With r2SCAN and r2SCAN+rVV10, we obtain for Sr₅N₂Se₂ (C2/m) a highest polar longitudinal frequency of 425 cm-1.
With r2SCAN and r2SCAN+rVV10, we obtain for As2Se3 (C2/m) a highest polar longitudinal frequency of 255 cm-1.
Calculations on alpha-Mg₂V₂O₇ with r2SCAN yield a highest polar longitudinal frequency of 1025 cm-1.
With r2SCAN, we obtain for MgInAlS4 (I-4) a highest polar longitudinal frequency of 486 cm-1.
Calculations on the yttrium silver bismuth sulfide Y₂Ag₃BiS₆ (C2/m) with r2SCAN yield a highest polar longitudinal frequency of 288 cm-1.
Calculations on TiFeRuGe (F-43m) with r2SCAN yield a highest polar longitudinal frequency of 350 cm-1.
Calculations on Cu₂SiSe₃ (Cc) with r2SCAN yield a highest polar longitudinal frequency of 445 cm-1.
Calculations on TiFeCoAl intermetallic (F-43m) with r2SCAN yield a highest polar longitudinal frequency of 388 cm-1.
Calculations on Pb₂B₂O₅ (P1) with r2SCAN yield a highest polar longitudinal frequency of 1381 cm-1.
Calculations on the magnesium zirconium oxide MgZrO₃ (R3c) with r2SCAN yield a highest polar longitudinal frequency of 757 cm-1.
Calculations on the thallium fluoride TlF₃ (Pnma) with r2SCAN yield a highest polar longitudinal frequency of 516 cm-1.
With r2SCAN, we obtain for SrSnS3 (Pnma) a highest polar longitudinal frequency of 343 cm-1.
With r2SCAN+rVV10 and HSE06, we obtain for the copper vanadium fluoride CuV₂F₁₂ (P-1) a highest polar longitudinal frequency of 830 cm-1.
With r2SCAN and r2SCAN+rVV10, we obtain for UO₂(O₂)·4H₂O (C2/c) a highest polar longitudinal frequency of 3554 cm-1.
Calculations on KMn(SeO₄)₂ (P-1) with r2SCAN and HSE06 yield a highest polar longitudinal frequency of 975 cm-1.
Calculations on BaTe (Pm-3m) with r2SCAN and r2SCAN+rVV10 yield a highest polar longitudinal frequency of 133 cm-1.
With r2SCAN, we obtain for Ag₃Sn₂Si₃P₆ (I-43m) a highest polar longitudinal frequency of 479 cm-1.
With r2SCAN, we obtain for Cu2ZnSiTe2S2 (C2) a highest polar longitudinal frequency of 477 cm-1.
Calculations on NiPSe₃ (C2/m) with r2SCAN+rVV10 and PBEsol+U yield a highest polar longitudinal frequency of 446 cm-1.
Calculations on the calcium indium phosphide CaIn₂P₂ (P6₃/mmc) with r2SCAN yield a highest polar longitudinal frequency of 328 cm-1.
Calculations on Cs2Se3 (Cmc21) with r2SCAN and r2SCAN+rVV10 yield a highest polar longitudinal frequency of 253 cm-1.
With r2SCAN, we obtain for the strontium scandium oxide Sr₃Sc₂O₆ (I4/mmm) a highest polar longitudinal frequency of 732 cm-1.
With r2SCAN and r2SCAN+rVV10, we obtain for Ag₂HgSiTe₃Se (Cm) a highest polar longitudinal frequency of 421 cm-1.
Calculations on the sodium chromium fluoride NaCrF₆ (Pnma) with r2SCAN+U and HSE06 yield a highest polar longitudinal frequency of 798 cm-1.
Calculations on the manganese titanium oxide MnTi₂O₅ (Cmcm) with r2SCAN+U and HSE06 yield a highest polar longitudinal frequency of 844 cm-1.
With r2SCAN, we obtain for Sr2MgS3 (Pnma) a highest polar longitudinal frequency of 405 cm-1.
With r2SCAN+U and HSE06, we obtain for Mn2Si(P2O7)2 (C2/c) a highest polar longitudinal frequency of 1318 cm-1.
With r2SCAN, we obtain for YAg3S3 (R-3) a highest polar longitudinal frequency of 306 cm-1.
Calculations on Ag3VTe4 (P-43m) with r2SCAN and r2SCAN+rVV10 yield a highest polar longitudinal frequency of 259 cm-1.
Calculations on the manganese gallium sulfide MnGa₂S₄ (I-4) with r2SCAN and HSE06 yield a highest polar longitudinal frequency of 388 cm-1.
Calculations on KNiPS4 (P42/mnm) with r2SCAN and r2SCAN+rVV10 yield a highest polar longitudinal frequency of 618 cm-1.
Calculations on the cadmium zinc sulfide CdZn₂S₃ (Cc) with r2SCAN yield a highest polar longitudinal frequency of 337 cm-1.